With r²SCAN+rVV10, we obtain for CaHfSb₃Zn (space group #11) an energy above the hull (EAH) of 80 meV/atom, a cohesive energy (E_coh) of 3.74 eV atom⁻¹, a total density of states (TDOS) at EF of 0.25 per eV per atom, an unrenormalised electronic heat capacity coefficient of 3.48 mJ/(mol K²), a D_calc of 6.86 g cm⁻³ and a ΔEf with SOC of -0.584 eV atom⁻¹. Calculations on Po₆Sn₅ (space group #12) with r²SCAN+rVV10 yield an energy above the hull (EAH) of 23 meV/atom, a cohesive energy (E_coh) of 3.02 eV atom⁻¹, a total density of states (TDOS) at EF of 0.60 per eV per atom, an unrenormalised electronic heat capacity coefficient of 15.4 mJ/(mol K²), a D_calc of 8.15 g cm⁻³ and a ΔEf with SOC of -0.063 eV atom⁻¹.